Calculated properties

With r2SCAN meta-GGA, we obtain for LaRhS (P6̄m2, no. 187) a volume of 19.9 Å³ per atom.
Calculations on Sc₃CoAl₃Sn₂ (P6̄2m, no. 189) with GAM yield a volume of 18.6 Å³ per atom.